DFT results

r2SCAN and r2SCAN+rVV10 predicts that Cd4TeSeS2 (space group I-42m) (remark: signs depend on the cell's orientation) has a r41 of -3.49 pm/V and a r63 of -3.42 pm/V. DFT (r2SCAN) gives Mg3CrN4 (space group Pmn2_1) (remark: signs depend on the cell's orientation) a r23 of -0.76 pm/V, a r33 of 0.71 pm/V, a r42 of -0.66 pm/V, a r13 of -0.31 pm/V and a r51 of -0.14 pm/V.